DFT results

formula  symmetry  case  method  remark  result
Ca2Au8Sn  C2/m  -  r2SCAN  -  intraband plasma frequency 5.39 eV; r.m.s. Fermi speed 8.59 ×10⁵ m/s; product of electrical resistivity ρ and carrier mean free path λ 15.4 ×10⁻¹⁶ Ω m²; lowest plasma frequency ω_p 4.38 eV; maximum plasma energy ħω_p 6.19 eV; resistivity–mean free path product along the best axis 12.1 ×10⁻¹⁶ Ω m²
HgIn4I2Br2  C2/m  -  r2SCAN+rVV10  -  occupied I 5p band centre relative to the VBM -3.27 eV; electron occupation of the 4p subshell per bromine atom 5.3; occupied Br 4p band centre relative to the VBM -3.97 eV
MnMoIr6  P-6m2  up-up-down spin configuration  r2SCAN  -  net magnetic moment μ 0.13 μB per atom
TiGeF6  Fm-3m  -  HSE06  -  calculated energy gap 4.06 eV
ordered W0.5Mo0.5Se2  P-6m2  -  r2SCAN and r2SCAN+rVV10  signs depend on the cell's orientation  ionic contribution to the Pockels coefficient r22 -0.02 pm/V
Ta2W3Re2Al2  I4/mmm  -  r2SCAN+rVV10  -  E_form -0.29 eV per atom
rhombohedral RbHoSe2(10-14)/orthorhombic InS(010)  -  -  r2SCAN+rVV10 with HSE06 band edges  4f levels left out  valence band step from InS to RbHoSe2 1.43 eV; conduction band step from InS to RbHoSe2 2.11 eV
PbZn4Te5  R-3m  -  r2SCAN  -  lattice parameter a 4.141 Å; lattice parameter c 51.41 Å; crystallographic density D_x 7.220 g cm⁻³; mean nearest-neighbour distance 2.901 Å; smallest first-neighbour distance of lead 3.182 Å; maximum first-shell Pb–neighbour separation r_max 3.182 Å
rock-salt ScS  Fm-3m  at 600 K  r2SCAN  -  percentage ratio of third-order to harmonic forces under classical thermal sampling 26; percentage of the inverse lifetime of heat-carrying phonons due to four-phonon collisions 52; percent of lattice heat conduction due to interband phonon tunneling 1
2H-LiTaS2  -  -  HSE06  -  calculated energy gap 1.14 eV
CsV2Br6  C2/m  -  r2SCAN+U+rVV10  -  V_zz(Cs) -7.06 ×10²¹ V/m²; EFG asymmetry (Cs) 0.04; magnitude of the Cs quadrupole coupling constant 0.586 MHz; frequency of the uppermost Cs NQR line 0.126 MHz; V_zz(V) 3.27 ×10²¹ V/m²; EFG asymmetry (V) 0.01
LaPd5Ge3  Cmcm  -  r2SCAN  -  cell volume per atom 18.1 Å^3/atom
ordered In0.2Ga0.8Sb  Imm2  -  LDA  doubtful: it includes the strain energy of another functional's geometry  E_form -0.13 eV per atom
VCrAlC  P-3m1  -  r2SCAN  -  mean net atomic charge of V from Bader analysis 1.01 e; mean net atomic charge of Cr from Bader analysis 0.64 e; mean net atomic charge of Al from Bader analysis -0.01 e; mean net atomic charge of C from Bader analysis -1.64 e
Sr2RuO5(100) slab  Pnma  top layer 2 O, then Sr (out of SrRu), O, Ru (out of SrRu) and SrO, from the bulk band edges  HSE06  -  E_vac − E_CBM 3.45 eV
In2GaP2As  I-4m2  neutral interstitial Li, 30-atom cell, μ_i = μ_i(pure element)  PBEsol  -  E_f 0.01 eV